| Crystal | Space group | Functional | Result |
|---|---|---|---|
| cubic CePd3S4 (211) surface | No. 223 | RPBE | E_ad of O using RPBE 0.78 eV; RPBE-calculated adsorption energy E_ads for CO -0.95 eV; RPBE adsorption energy difference ΔE_O − ΔE_CO 1.73 eV |
| hexagonal Ta2Mn3Ru (10-10) surface | No. 194 | RPBE | E_ad of O using RPBE -2.47 eV; E_ad of N using RPBE -2.27 eV; RPBE adsorption energy of N relative to that of O 0.195 eV |